CsSnH in Ama2; optB86b-vdW; volume of the unit cell (12 atoms): 395.4 Å³; volume per atom: 32.95 Å³
Cs4NdAc3S8 in R-3m; r2SCAN+rVV10; volume of the unit cell (hexagonal axes, Z = 3): 1617 Å³; volume per atom: 33.68 Å³
Zn2HgSe2Te in Cm; r2SCAN; volume of the unit cell (Z = 2): 320.7 Å³
Ga4AsSb3 in R3m; PBE; volume of the unit cell (hexagonal axes, 24 atoms): 689.3 Å³
Ti2CN in P4/mmm; revPBE; volume of the unit cell (Z = 1): 40.09 Å³; volume per atom: 10.02 Å³
AgGe63 in P-43m; r2SCAN; volume of the unit cell (Z = 1): 1468 Å³
RhCu4Al5 in C2/m; PBEsol; volume of the unit cell (20 atoms): 276.6 Å³
AgAl3As2Te2 in Cmm2; r2SCAN+rVV10; volume of the unit cell (Z = 2): 419.2 Å³